Computed values

## Ge3La2S6 (R3m)
LDA results
cell volume V (hexagonal axes, Z = 3): 730.2 Å³

## CoPdB2 (Pmc21)
LDA results
cell volume: 70.11 Å³
number of atoms in the cell: 8

## YNbSn (P4/nmm)
MACE-MPA-0 (machine-learned potential) results
unit cell volume: 147.0 Å³
number of formula units Z: 2

## Ti3SiC2 (P63/mmc)
r2SCAN0 results
unit-cell volume: 141.0 Å³
number of atoms in the cell: 12

## Ti3W3Al2 (R32)
EAM (force field) results
conventional cell volume (hexagonal axes, 24 atoms): 417.2 Å³

## HfSn2Se6 (C2/m)
r2SCAN+rVV10 results
unit cell volume (Z = 2): 472.1 Å³

## IF3 (Pnma)
r2SCAN+D4 results
unit cell volume (Z = 4): 285.0 Å³

## Cd16Be7RhO24 (P1)
r2SCAN results
unit cell volume (Z = 1): 597.1 Å³